Computed values

MoPt2-type VPt2 (Immm) | r²SCAN | unit-cell volume (6 atoms) 87.30 Å³
trigonal Mg3O2Te (P-3m1) | revPBE | volume of the conventional unit cell 90.46 Å³ | number of formula units Z 1
beta-Sn (I41/amd) | GGA-PBEsol | unit-cell volume 107.6 Å³ | number of atoms in the cell 4
tetragonal InSn2Br5 (I4/mcm) | r2SCAN+rVV10 | unit-cell volume 974.4 Å³ | number of atoms in the cell 32